Simulation summary

r2SCAN run on tetragonal PbTiO₃ (No. 99), (001)-oriented surface finished: surface energy = 0.7 J/m2
r²SCAN+rVV10 run on fcc Ag (111)/rhombohedral CrI₃ (0001) (remark: this method failed a lab check: work of separation) finished: work of separation = 0.713 J/m²
r2SCAN run on monoclinic AgNiSbXeF₁₁ (No. 15) finished: bulk modulus = 20 GPa
r²SCAN + SOC run on triclinic SbI₂F₆ (No. 2) finished: valence spin splitting = 0.00 meV, valence spin splitting coefficient α = 0.00 eV Å, conduction spin splitting = 0.00 meV, conduction spin splitting coefficient α = 0.00 eV Å
r²SCAN shifted to the HSE06 gap run on orthorhombic gadolinium aluminum oxide (Gd₃AlO₆) (No. 36) finished: onset of direct absorption at 1 per μm = 6.06 eV, calculated onset above band gap = 0.24 eV, onset of direct absorption at 10 per μm = 6.39 eV, direct absorption at 589 nm = 0.00 per μm, efficiency of an ideal solar cell 0.5 μm thick by direct absorption = 0.0 %
PBEsol run on tetragonal CaMg₂NBi (No. 123) finished: elastic Debye temperature = 388.7 K
r2SCAN run on orthorhombic SrZnOSe (No. 19) finished: quadrupole coupling size (Zn) = 14.6 MHz, highest NQR line (Zn) = 4.21 MHz, field gradient Vzz (O) = 6.70 ×10²¹ V/m², field gradient's asymmetry (O) = 0.32, quadrupole coupling size (O) = 4.15 MHz, highest NQR line (O) = 1.22 MHz
r2SCAN run on orthorhombic lanthanum technetium carbide (LaTc₂C₂) (No. 70) finished: states at the Fermi level per eV per atom of its element (La 5d) = 0.21, states at the Fermi level per eV per atom of its element (La 4f) = 0.089, states at the Fermi level per eV per atom of its element (Tc 4d) = 0.73, states at the Fermi level per eV per atom of its element (C 2p) = 0.077
r²SCAN+rVV10 shifted to the HSE06 gap run on monoclinic gadolinium iodide (GdI₄) (No. 12) finished: refractive index at long wavelengths = 1.95, electronic permittivity = 3.81, refractive index at 589 nm = 2.05, birefringence at long wavelengths = 0.144, birefringence at 589 nm = 0.185, onset of direct absorption at 1 per μm = 2.38 eV
r²SCAN+rVV10 run on orthorhombic Cu₂CdGeS₄ (010)/cubic PbSe (111) finished: work of separation = 0.26 J/m², shortest distance across = 3.07 Å, interface dipole = 0.23 eV
r²SCAN+rVV10 run on monoclinic bismuth scandium oxide (BiScO₄) (No. 13) finished: density = 7.04 g/cm³, energy above competing phases = 18 meV/atom, cohesive energy = 5.23 eV/atom
PBEsol run on monoclinic Al₂Ga₂STe₅ (No. 8) finished: energy of formation = -0.4 eV/atom
HSE06 run on orthorhombic barium gallium oxide (Ba₂Ga₂O₅) (No. 74) finished: calculated band gap = 2.8 eV
PBEsol+DMFT at 600 K with a fixed double counting run on hexagonal hafnium cobalt arsenide (Hf₂Co₃As) (No. 194), double counting: fixed, bands: pbesol, kelvin: 600 finished: magnetic ions' share of the states at the poorer edge of the gap by DMFT, taken as 0 if there is no gap or a wide band sets it = 0.00 %
r²SCAN+rVV10 run on Na2SnTeS4 (I-4) finished: hole mass (in the ab plane) = 4.5 m_e, hole mass (along c) = 12 m_e
r2SCAN run on tetragonal La₂Rh₄SbAs₃ (No. 115) finished: energy of formation = -1.0 eV/atom
r²SCAN+rVV10 run on triclinic AuPS₄ (No. 2), (110)-oriented surface, terminated by S over S and S, from the bulk band edges finished: surface electron affinity = 4.8 eV
r²SCAN+rVV10 with HSE06 band edges run on monoclinic titanium tin oxide (TiSnO₃) (No. 11), V_Sn, in the growth that favours it most (remark: further charges may be stable) finished: formation energy with Fermi level at valence band top (charge 0) = 2.62 eV, formation energy with Fermi level at valence band top (charge -2) = 4.26 eV
r2SCAN run on Fe6GaAl5 (Cmmm) finished: mean Bader basin volume (Fe) = 15.2 Å³, mean Bader basin volume (Ga) = 16.0 Å³, mean Bader basin volume (Al) = 9.2 Å³
r2SCAN run on Ba2Fe2Ge2N (C2/m) finished: energy of formation = -0.5 eV/atom
r²SCAN+rVV10 run on BaHg3Sb (I4mm) finished: quadrupole coupling size (Sb) = 230 MHz, highest NQR line (Sb) = 69.1 MHz
r2SCAN run on monoclinic indium tin sulfide (In₂Sn₃S₇) (No. 11), (101)-oriented surface, terminated by Sn over S, from the bulk band edges finished: surface ionization energy = 5.7 eV
r2SCAN run on monoclinic copper chromium hafnium sulfide (CuCrHfS₄) (No. 10) finished: electron mass (along b) = 0.26 m_e, electron mass (along [101]) = 0.45 m_e, electron mass (along [10−1]) = 23 m_e
r2SCAN run on TmCd2 (P6/mmm), (0001) surface, ending in 2 Cd over Tm and, on the other side, ending in Tm over 2 Cd finished: mean surface energy = 1.11 J/m², mean tensile surface stress averaged over directions = 0.4 N/m